Simulation summary

We ran r²SCAN+rVV10 on C8H7NO3S in P2_1/m, #11 and found that its field gradient Vzz (N) is -9.57 ×10²¹ V/m², its field gradient's asymmetry (N) is 0.17, its quadrupole coupling size (N) is 4.73 MHz, its highest NQR line (N) is 3.75 MHz, its field gradient Vzz (S) is 5.71 ×10²¹ V/m² and its field gradient's asymmetry (S) is 0.24.
When Al3Hf3Rh2 in P-62m, #189 is calculated with r2SCAN, the field gradient Vzz (Hf) is 20.7 ×10²¹ V/m², the field gradient's asymmetry (Hf) is 0.18, the quadrupole coupling size (Hf) is 1690 MHz, the highest NQR line (Hf) is 361 MHz, the field gradient Vzz (Rh) is 13.0 ×10²¹ V/m² and the field gradient's asymmetry (Rh) is 0.00.
We ran r2SCAN on Nb2Ru2Zn in Cmcm, #63 and found that its field gradient Vzz (Zn) is -1.92 ×10²¹ V/m², its field gradient's asymmetry (Zn) is 0.53, its quadrupole coupling size (Zn) is 5.67 MHz and its highest NQR line (Zn) is 1.62 MHz.
We ran r2SCAN on Ni5Pt6Sb in Immm, #71 and found that its field gradient Vzz (Sb) is 4.33 ×10²¹ V/m², its quadrupole coupling size (Sb) is 56.9 MHz and its highest NQR line (Sb) is 17.0 MHz.
When CaCl8Na3Tl3 in R-3m, #166 is calculated with r²SCAN+rVV10, the field gradient Vzz (Ca) is 0.50 ×10²¹ V/m², the field gradient's asymmetry (Ca) is 0.00, the quadrupole coupling size (Ca) is 0.490 MHz and the highest NQR line (Ca) is 0.105 MHz.
When KLiPbO3 in P21/m is calculated with r2SCAN, the field gradient Vzz (K) is -2.26 ×10²¹ V/m², the field gradient's asymmetry (K) is 0.31, the quadrupole coupling size (K) is 3.30 MHz, the highest NQR line (K) is 1.68 MHz, the field gradient Vzz (Li) is -0.084 ×10²¹ V/m² and the field gradient's asymmetry (Li) is 0.23.
We ran r2SCAN on BaCaAg2Au2 in P-3m1 and found that its field gradient Vzz (Ba) is -3.42 ×10²¹ V/m², its field gradient's asymmetry (Ba) is 0.00, its quadrupole coupling size (Ba) is 19.5 MHz, its highest NQR line (Ba) is 9.75 MHz, its field gradient Vzz (Ca) is 1.35 ×10²¹ V/m² and its field gradient's asymmetry (Ca) is 0.00.
When InVO4 in Pnc2 is calculated with r2SCAN, the field gradient Vzz (In) is -4.72 ×10²¹ V/m², the field gradient's asymmetry (In) is 0.08, the quadrupole coupling size (In) is 88.1 MHz, the highest NQR line (In) is 14.7 MHz, the field gradient Vzz (V) is -7.69 ×10²¹ V/m² and the field gradient's asymmetry (V) is 0.72.
When Co21Sn2B6 in Fm-3m is calculated with r2SCAN, the field gradient Vzz (Sn) is 0.00 ×10²¹ V/m², the field gradient Vzz (B) is 0.36 ×10²¹ V/m², the field gradient's asymmetry (B) is 0.00, the quadrupole coupling size (B) is 0.353 MHz and the highest NQR line (B) is 0.176 MHz.
When BeNbSi in Pnma, #62 is calculated with r2SCAN, the field gradient Vzz (Nb) is 3.68 ×10²¹ V/m², the field gradient's asymmetry (Nb) is 0.89, the quadrupole coupling size (Nb) is 28.5 MHz, the highest NQR line (Nb) is 4.42 MHz, the field gradient Vzz (Be) is 0.31 ×10²¹ V/m² and the field gradient's asymmetry (Be) is 0.01.
We ran r²SCAN+rVV10 on Cl4F2Rb2Th in C2/m, #12 and found that its field gradient Vzz (F) is -0.83 ×10²¹ V/m² and its field gradient's asymmetry (F) is 0.70.
When Al4C2SeS in I-4 is calculated with r2SCAN, the field gradient Vzz (S) is -3.16 ×10²¹ V/m², the field gradient's asymmetry (S) is 0.00, the quadrupole coupling size (S) is 5.31 MHz and the highest NQR line (S) is 2.66 MHz.
We ran r2SCAN on Ni2Pt9Zn in P4/mmm, #123 and found that its field gradient Vzz (Zn) is 0.05 ×10²¹ V/m², its field gradient's asymmetry (Zn) is 0.00, its quadrupole coupling size (Zn) is 0.143 MHz and its highest NQR line (Zn) is 0.043 MHz.
When Cl6InNpRb in P4_2nm, #102 is calculated with r²SCAN+U, the field gradient Vzz (Rb) is 0.72 ×10²¹ V/m², the field gradient's asymmetry (Rb) is 0.34, the quadrupole coupling size (Rb) is 2.31 MHz, the highest NQR line (Rb) is 1.18 MHz, the field gradient Vzz (In) is -1.27 ×10²¹ V/m² and the field gradient's asymmetry (In) is 0.20.
We ran r2SCAN on CLaZn in C2/m, #12 and found that its field gradient Vzz (La) is -10.8 ×10²¹ V/m², its field gradient's asymmetry (La) is 0.38, its quadrupole coupling size (La) is 53.6 MHz, its highest NQR line (La) is 11.3 MHz, its field gradient Vzz (Zn) is -3.11 ×10²¹ V/m² and its field gradient's asymmetry (Zn) is 0.55.
We ran r2SCAN on Ru2Ti3V in P4/mmm, #123 and found that its field gradient Vzz (V) is 3.58 ×10²¹ V/m², its field gradient's asymmetry (V) is 0.00, its quadrupole coupling size (V) is 4.50 MHz, its highest NQR line (V) is 0.965 MHz, its field gradient Vzz (Ru) is -2.29 ×10²¹ V/m² and its field gradient's asymmetry (Ru) is 0.00.